Within DFT-r2SCAN, tetragonal Fe3Ni (P4/mmm) is found to have a M_tot of 9.22 μB per formula unit.
tetragonal RbK2Mn2F7 (I4/mmm) was studied in PBE+U, where its M_tot equals 0.00 μB per formula unit.
Within DFT-PBEsol, LiFePO4 (Fdd2) (remark: another spin order may be lower) is found to have a M_tot of 4.00 μB per formula unit.
Within DFT-r2SCAN, tetragonal Y3Bi4O8Cl5 (P4mm) is found to have a M_tot of 0.00 μB per formula unit.
ferroelectric RDP (rubidium dihydrogen orthophosphate) was studied in r2SCAN+rVV10, where its M_tot equals 0.00 μB per formula unit.
tetragonal PuGa (I4/mmm) was studied in DFT (LDA) (remark: doubtful: it relaxed to a cell whose proportions differ from the given one's by over 8%; another spin order may be lower), where its M_tot equals 4.98 μB per formula unit.
trigonal Sc2MnCo3 (P-3m1) was studied in DFT-r2SCAN (remark: another spin order may be lower), where its M_tot equals 4.73 μB per formula unit.
Within BEEF-vdW, LaMg11Hg (C2/m) is found to have a M_tot of 0.00 μB per formula unit.
Within DFT-r2SCAN, orthorhombic SrMnP2 (Cmme) is found to have a M_tot of 0.00 μB per formula unit.
Within N12, Pu3Si2 (P4/mbm) (remark: another spin order may be lower) is found to have a M_tot of 15.67 μB per formula unit.
Within DFT-PBEsol, tetragonal CoPd2AuIn2 (P-4m2) (remark: another spin order may be lower) is found to have a M_tot of 1.26 μB per formula unit.
Within DFT-r2SCAN, ilmenite-type CuVO3 (R-3) is found to have a M_tot of 0.00 μB per formula unit.